Q: What does r2SCAN with independent particles and HSE06's gap, at long wavelengths give for chalcopyrite InGaP2 (gap: HSE06, wavelength: 775, thickness: 500)?
A: The static refractive index in the independent-particle approximation is 3.01 and the Δn(ω→0) in the IPA is 0.017.

Q: What does r2SCAN with independent particles and r2SCANh's gap, at long wavelengths give for HgZn2S3 (space group Fdd2) (gap: own, wavelength: 589, thickness: 500)?
A: The static refractive index in the independent-particle approximation is 2.46 and the Δn(ω→0) in the IPA is 0.023.